Calculated properties

Task: estimate the r2SCAN result for tetragonal TaPd₁₂Au₃ (P4/mmm, no. 123).
Answer: total magnetic moment per atom 0.07 μB per atom

Task: estimate the r2SCAN result for AgTcO(AsO4) (C2/c).
Answer: E_f -1.24 eV per atom

Q: What does r2SCAN+rVV10 give for MnP-structured PtSi(011) with a Na(110) overlayer?
A: The ideal work of separation is 1.59 J/m2, the work of adhesion W_ad (at most 2γ_metal) is 0.53 J/m2, the angle of contact is 0 deg and the metal–substrate distance is 1.67 Å.

Q: What does r2SCAN give for YCo2B2C (I4/mmm)?
A: The yttrium 4d occupation number per atom is 1.9, the occupied Y 4d band center relative to the Fermi level is -3.71 eV, the cobalt 3d occupation number per atom is 7.8, the occupied Co 3d band center relative to the Fermi level is -2.10 eV, the boron 2p occupation number per atom is 2.6 and the occupied B 2p band center relative to the Fermi level is -4.39 eV.

Task: estimate the r2SCAN+U result for orthorhombic FeVO₃ (Pna2₁, no. 33).
Answer: calculated direct gap E_g^dir 0.52 eV

Q: What does PBEsol give for tetragonal In₂CS (P4̄m2, no. 115)?
A: The E_f is 0.20 eV per atom.

Task: estimate the r2SCAN result for K2GeH6 (Fm-3m).
Answer: volume per atom 13.5 A^3/atom

Task: estimate the r2SCAN with HSE06 band edges result for S incorporated on the N sublattice (SN) in orthorhombic Be₂PN₃ (Cmc2₁, no. 36) (8b position, fractional coordinates 0.16, 0.17, 0.38).
Answer: unpaired electron count at charge +1 0.00, unpaired electron count at charge 0 1, unpaired electron count at charge -1 0.00 and unpaired electron count at charge -3 0.00

Task: estimate the r2SCAN result for monoclinic ordered CsAcSe₀.₅S₁.₅ (Pm, no. 6) (under uniaxial strain of +0.8% in the [100] direction).
Answer: minimum optical phonon frequency ω_min at the Γ point (imaginary modes negative) 40.67 cm⁻¹, one-third of the trace of the high-frequency dielectric tensor 4.194 and orientationally averaged refractive index in the long-wavelength limit 2.048

Q: What does r2SCAN give for Hf2Co3 (Cmce)?
A: The EFG tensor eigenvalue V_zz for Hf is -7.46 ×10²¹ V/m², the η_Q(Hf) is 0.00, the size of the Hf NMR quadrupolar coupling C_Q is 608 MHz and the max. NQR freq. (Hf) is 130 MHz.

Q: What does r2SCAN+rVV10 give for Fm-3m VN(100) on P63/mmc MgMoN2(10-12)?
A: The minimum distance across the interface d_min is 2.00 Å and the interfacial dipole energy is -0.60 eV.

Task: estimate the DD-RSH-CAM result for RbBaP (F-43m).
Answer: calculated VBM–CBM gap 1.91 eV

Q: What does r2SCAN give for orthorhombic BaMgTe₂O₇ (Ama2, no. 40) (absolute temperature 300 K)?
A: The phononic part of the thermal conductivity is 3.9 W/mK, the lattice thermal conductivity κ_l in the absence of isotopic disorder is 3.9 W/mK, the lattice thermal conductivity κ_L for 100 nm grains is 2.9 W/mK, the lattice contribution to the thermal diffusivity is 1.7 mm²/s, the isochoric volumetric heat capacity is 2.23 MJ/(m³ K) and the anharmonic linewidth/frequency (heat-capacity-weighted, %) is 2.0.

Q: What does r2SCAN give for Sc6CoIr5 (Cmmm)?
A: The N_3d(E_F) of Sc in states/(eV·Sc atom) is 0.13, the N_3d(E_F) of Co in states/(eV·Co atom) is 0.10 and the N_5d(E_F) of Ir in states/(eV·Ir atom) is 0.11.

Q: What does r2SCAN+rVV10 give for monoclinic CeS₂I₂ (C2/m, no. 12)?
A: The EFG tensor eigenvalue V_zz for Ce is 2.07 ×10²¹ V/m², the η_Q(Ce) is 0.80, the EFG tensor eigenvalue V_zz for I is -12.9 ×10²¹ V/m², the η_Q(I) is 0.66, the size of the I NMR quadrupolar coupling C_Q is 214 MHz and the max. NQR freq. (I) is 59.9 MHz.

Task: estimate the r2SCAN+U result for orthorhombic Ca₁₄CuCdO₁₆ (Pmmm, no. 47).
Answer: highest Γ-point phonon frequency without LO–TO splitting 503 cm⁻¹

Task: estimate the AFQMC on cohesion (with the RPA's size correction) result for tetragonal Rb₂MgBr₄ (I4/mmm, no. 139).
Answer: E_coh (AFQMC) 3.18 eV per atom and fraction of the cohesive energy due to electron correlation 27 %

Task: estimate the GW (G0W0@r2SCAN) result for ZnPbHg6S8 (Pm) (on the lattice of ZnPbHg6Se8).
Answer: calculated VBM–CBM gap 0.82 eV

Task: estimate the r2SCAN result for tetragonal Ru₂MnGe (P4/mmm, no. 123).
Answer: size of the Mn NMR quadrupolar coupling C_Q 21.1 MHz, max. NQR freq. (Mn) 6.34 MHz, EFG tensor eigenvalue V_zz for Ge 4.37 ×10²¹ V/m², η_Q(Ge) 0.00, size of the Ge NMR quadrupolar coupling C_Q 20.7 MHz and max. NQR freq. (Ge) 3.45 MHz

Task: estimate the r2SCAN result for the 99Ru Mössbauer spectrum of ScNbRu2 (Fm-3m).
Answer: δ(Ru) relative to metallic Ru -0.03 mm/s and ruthenium nuclear quadrupole coupling e²Qq 0.00 mm/s

Q: What does r2SCAN give for orthorhombic Sr₂ScAlS₅ (Cmc2₁, no. 36)?
A: The nearest-neighbour bond length d(Al–S) is 2.20 Å, the nearest-neighbour bond length d(Sc–S) is 2.47 Å and the nearest-neighbour bond length d(Sr–S) is 2.96 Å.

Q: What does r2SCAN give for monoclinic Ag₄CdGe₂S₇ (Cc, no. 9)?
A: The electron density-of-states effective mass is 0.18 m0, the effective conduction band density of states (300 K) is 1.9e+18 cm⁻³, the CB1–CB2 separation is 1.01 eV, the hole effective mass m_h* is 1.7 m0, the m_h* (DOS) is 2.7 m0 and the hole effective density of states (Nv) at 300 K is 1.1e+20 cm⁻³.

Q: What does r2SCAN+U give for hexagonal MnInO₃ (P6₃/mmc, no. 194)?
A: The total magnetic moment per atom is 0.00 μB per atom.

Q: What does r2SCAN+U give for rhombohedral NiMnF₆ (R3̄, no. 148)?
A: The convex hull distance ΔE_hull is 0.0 meV per atom and the ρ is 4.12 g cm⁻³.

Task: estimate the r2SCAN result for rhombohedral InB₃N₃As (R3m, no. 160).
Answer: minimum optical phonon frequency ω_min at the Γ point (imaginary modes negative) 45.73 cm⁻¹

Task: estimate the r2SCAN result for orthorhombic PtGe₂(010) surface (Pnnm, no. 58) (Ge-terminated, with Pt beneath).
Answer: tensile surface stress τ averaged over in-plane directions -1.4 N/m

Q: What does r2SCAN give for SrCaRh4Sn4 (Cmmm) (-1.5% uniaxial strain along [001])?
A: The minimum optical phonon frequency ω_min at the Γ point (imaginary modes negative) is 52.70 cm⁻¹.

Task: estimate the HSE06 result for triclinic Cu₉(PO₄)₈ (P1̄, no. 2).
Answer: calculated direct gap E_g^dir 0.24 eV

Q: What does r2SCAN give for orthorhombic Y₂ScIrGa₃Ge₂ (Amm2, no. 38)?
A: The 450 nm reflectance is 52 %, the 550 nm reflectance is 49 %, the 633 nm reflectance is 53 % and the 650 nm reflectance is 53 %.

Task: estimate the r2SCAN result for hexagonal HfZr₂N₄ (P6₃/mmc, no. 194).
Answer: volume per atom 13.0 A^3/atom

Task: estimate the r2SCAN+rVV10 result for 1L-CdPSe₃/1L-ZrNI.
Answer: adhesion energy 13.56 meV Å⁻², d_int 3.672 Å and interface dipole potential step 0.018 eV

Q: What does r2SCAN give for tetragonal TbRhSi₃ (I4mm, no. 107) (remark: metallic, and in good metals electrons carry most of the heat)?
A: The B/G is 2.16, the longitudinal sound velocity is 5.58 km/s, the transverse speed of sound is 2.99 km/s, the mean sound velocity v_m is 3.34 km/s, the Θ_D is 387 K and the κ_L,min is 0.98 W/mK.